DFT results

Ca6As2PI3 (space group C2/m) by r2SCAN+rVV10 → number of 5p electrons per iodine atom in filled states 5.7, centre of gravity of the occupied I 5p states with respect to the top of the valence band -3.69 eV
In2CdF4 (space group I4/mmm), (001)-plane biaxial strain: +1.2% by GLLB-SC → theoretical Eg^dir 2.075 eV
Ga2AlB2P5 (space group Cm) by DFT (LDA) → atomic volume 16 Å^3/atom
BaLu2O4 (space group Cmcm), for T = 600 K by DFT (r2SCAN) → a-axis lattice thermal conductivity of a single 100 nm grain 4.1 W m-1 K-1, lattice contribution to the thermal conductivity along b within one grain of size 100 nm 2.4 W m-1 K-1, lattice thermal conductivity κL of an individual 100 nm crystallite along the c axis 2.3 W m-1 K-1
Cs2VW3O12 (space group R-3m) by r2SCAN+U → electron effective mass 1.90 mₑ
BaBiPS4 (space group C2/m) by DFT (LDA) → density of states within about 0.4 eV of the Fermi energy 0.326 states/eV per atom
Sc6TeO12 (space group R-3), at 600 K by DFT (r2SCAN) → a-axis lattice thermal conductivity of a single 100 nm grain 3.1 W m-1 K-1, lattice contribution to the thermal conductivity along b within one grain of size 100 nm 3.1 W m-1 K-1, lattice thermal conductivity κL of an individual 100 nm crystallite along the c axis 3.7 W m-1 K-1
Sc3VO6 (space group R-3) by r2SCAN+U → net spin moment 0.2 μ_B/atom